Computed values

HfZrC in C2/m by the bands' velocities (r2SCAN, with PBEsol's spin-orbit correction) => plasma energy ħω_p calculated with r2SCAN, including any SOC shift 3.85 eV
Hf3InN in Cmcm, spin-orbit: if heavy by the bands' velocities (r2SCAN, with PBEsol's spin-orbit correction) => plasma energy ħω_p calculated with r2SCAN, including any SOC shift 3.68 eV
Pt7Te2Se6 in P-3m1, spin-orbit: if heavy by the bands' velocities (r2SCAN, with PBEsol's spin-orbit correction) => plasma energy ħω_p calculated with r2SCAN, including any SOC shift 3.79 eV
Sc3Te2Se2 in C2/m by the bands' velocities (r2SCAN, with PBEsol's spin-orbit correction) => plasma energy ħω_p calculated with r2SCAN, including any SOC shift 2.87 eV